Tm4FeVO10 (P1) / r2SCAN+U / V/N 12 A^3/atom
CaZnSbH (R-3m) / PBEsol+D3(BJ) / V/N 20 A^3/atom
Mn2TiSi (Fm-3m) / r2SCAN meta-GGA / V/N 12 A^3/atom
Ir3Pd5 (P4/mmm) / DFT (PBEsol) / V/N 14 A^3/atom